Simulation summary

compound  symmetry  functional  remark  result
Cu2ErGaO7Sr2  Ima2  r2SCAN  4f levels left out  spontaneous polarisation 23.1 μC/cm²; upper bound on the polarization switching barrier 42.1 meV atom⁻¹; polar double-well depth (upper bound) 42.1 meV atom⁻¹; upper bound on the ideal switching field 35.6 MV/cm; total-energy difference E(nonpolar reference) − E(polar) 42.1 meV atom⁻¹
KHTeOF4  P21  r2SCAN  -  spontaneous polarisation 11.0 μC/cm²; upper bound on the polarization switching barrier 14.0 meV atom⁻¹; polar double-well depth (upper bound) 14.0 meV atom⁻¹; upper bound on the ideal switching field 21.0 MV/cm; total-energy difference E(nonpolar reference) − E(polar) 14.0 meV atom⁻¹
CdC2O4·3H2O  P-1  r²SCAN+rVV10  -  spontaneous polarisation 0.0 μC/cm²
thoreaulite (O6SnTa2)  -  r2SCAN  -  spontaneous polarisation 0.0 μC/cm²
RhP3O9  Cc  r2SCAN  -  spontaneous polarisation 0.5 μC/cm²; upper bound on the polarization switching barrier 1.1 meV atom⁻¹; polar double-well depth (upper bound) 1.1 meV atom⁻¹; total-energy difference E(nonpolar reference) − E(polar) 1.1 meV atom⁻¹
MgP2  Pna21  r2SCAN  -  spontaneous polarisation 30.3 μC/cm²; upper bound on the polarization switching barrier 182 meV atom⁻¹; polar double-well depth (upper bound) 182 meV atom⁻¹; upper bound on the ideal switching field 67.5 MV/cm; total-energy difference E(nonpolar reference) − E(polar) 182 meV atom⁻¹
Ag2ZnI4  Pmn21  r²SCAN+rVV10  -  spontaneous polarisation 24.4 μC/cm²; upper bound on the polarization switching barrier 64.8 meV atom⁻¹; polar double-well depth (upper bound) 64.8 meV atom⁻¹; upper bound on the ideal switching field 28.1 MV/cm; total-energy difference E(nonpolar reference) − E(polar) 64.8 meV atom⁻¹